First-principles data

Task: estimate the r2SCAN+rVV10 with HSE06 band edges result for the zinc self-interstitial (Zn_i) in ordered Cd0.25Zn0.75Se in Amm2 (remark: further charges may be stable).
Answer: (2+/0) thermodynamic transition level above the valence band edge 1.92 eV and (2+/0) thermodynamic transition level below the conduction band edge 0.11 eV

Task: estimate the r²SCAN result for a (001) slab of Ti2Rh in I4/mmm (a half-occupied layer of Rh termination above Ti).
Answer: mean in-plane tensile surface stress 1.6 N/m